compound	symmetry	case	theory	remark	result
Ca9Y3Co4O24 (calcium yttrium cobalt oxide)	P1	-	r²SCAN+U shifted to the HSE06 gap	-	refractive index at 589 nm at 17° to the c axis 2.71; 589 nm refractive index along an indicatrix axis inclined at 17° to a 3.12; principal refractive index at 589 nm (21° from b) 3.51
tribasic copper chloride (Cu2(OH)3Cl)	C2/m	-	r2SCAN	has imaginary modes; without LO-TO splitting	highest Γ-point phonon frequency 3497 cm⁻¹
SrRh2Zn3	Cmcm	-	r2SCAN	-	unscreened free-carrier plasma energy ħω_p 3.22 eV; minimum principal-axis bare plasma energy ħω_p,min 2.75 eV; lowest plasmon frequency 12.11 eV; −Re(ε)/Im(ε) at a wavelength of 633 nm 0.28; solar absorptance at zero transmittance 42 %; luminous transmittance of a 10 nm thick film 33 %
Ba3S4Br2	C2/c	-	r²SCAN+rVV10	-	ΔE_hull 7 meV/atom; cohesive energy 4.41 eV atom⁻¹; calculated density 4.18 g/cm^3
Sn8Si7C	Cm	lead-for-tin substitution (Pb_Sn) (site 2 of 8), 1 of 24 replaced	r2SCAN	doubtful: it includes the strain energy of another functional's geometry	substitution energy E_sub 0.60 eV
Ni8N	Fm-3m	(100) surface, ending in 4 Ni over Ni4N	r2SCAN	-	electron work function 4.67 eV
Ba3ZnNb2O9	P-3m1	N on O's site, site 6i at 0.17 0.83 0.68, in the growth that favours it most	r²SCAN with HSE06 band edges	further charges may be stable	energy of defect formation with the Fermi level at the gap centre 2.08 eV
PtGeSe	Pca2_1	holes	r²SCAN+SOC	The undoped crystal's own electrons and holes change the coefficient by 10 μV/K or more up to 10¹⁸ per cm³ at 600 K and up to 10¹⁹ at 900 K, and the second set's often at heavier doping and lower temperature too. Those values, of which some even have their sign reversed, hang on the gap, and on giving electrons and holes the same relaxation time. r2SCAN usually makes a gap too narrow. HSE06 gives these bands a gap of 0.86 eV	Seebeck coefficient (1e+18 cm⁻³ doping, 300 K) 496 uV/K; Seebeck coefficient (1e+19 cm⁻³ doping, 300 K) 310 uV/K; Seebeck coefficient (1e+20 cm⁻³ doping, 300 K) 171 uV/K; Seebeck coefficient (1e+21 cm⁻³ doping, 300 K) 56 uV/K
ZnIn3 intermetallic	P4/mmm	-	r2SCAN	-	zinc 3d density of states at the Fermi energy per eV per zinc atom 0.007; indium 5s density of states at the Fermi energy per eV per indium atom 0.12; indium 5p density of states at the Fermi energy per eV per indium atom 0.29
lanthanum disilicate (La2Si2O7)	P1	fluorine-for-oxygen substitution (F_O), 1a site at (0.64, 0.04, 0.01)	r²SCAN with HSE06 band edges	further charges may be stable	N_unpaired (q = +1) 0.00; N_unpaired (q = 0) 1
BaSr(SeO4)2	R-3	holes	r²SCAN+SOC	The holes are so heavy that they may hop rather than move in bands, which the calculation assumes	Seebeck coefficient (1e+18 cm⁻³ doping, 900 K) 883 uV/K; Seebeck coefficient (1e+19 cm⁻³ doping, 900 K) 685 uV/K; Seebeck coefficient (1e+20 cm⁻³ doping, 900 K) 486 uV/K; Seebeck coefficient (1e+21 cm⁻³ doping, 900 K) 289 uV/K
ordered Sn0.8Ge0.2Te	R-3m	-	r²SCAN+rVV10	-	ΔE_hull 14 meV/atom; cohesive energy 3.27 eV atom⁻¹; calculated density 6.44 g/cm^3; formation energy per atom including spin-orbit coupling -0.214 eV atom⁻¹
La4Zr3O12	P1	-	r2SCAN	-	effective mass mn* for electrons 23° away from the c axis 1.5 m_e; electron mass 30° off the a-axis 1.8 m_e; effective mass of electrons (27° from the normal to the a–c plane) 4.4 m_e
Fd-3m C(100) on Pnma CaZrO3(010)	-	-	r²SCAN+rVV10	-	shortest interfacial contact distance 1.29 Å
B-Nb2O5	C2/c	O 1s core level	HSE06	-	core-level binding energy referenced to the VBM 526.42 eV
Zr2CrPt9 intermetallic	P4/mmm	-	r2SCAN	-	elastic constant C11 331 GPa; elastic constant C12 188 GPa; elastic constant C13 186 GPa; elastic constant C33 333 GPa; elastic constant C44 120 GPa; elastic constant C66 125 GPa